First-principles data

compound; symmetry; theory; unit cell volume (Z = 2) [Å³]; volume per atom [Å³]
orthorhombic Ba2ScO3F; Immm; DFT (r2SCAN); 230.9; 16.49
monoclinic Cs2PbCu2Br6; C2/m; r2SCAN+rVV10; 753.3; 34.24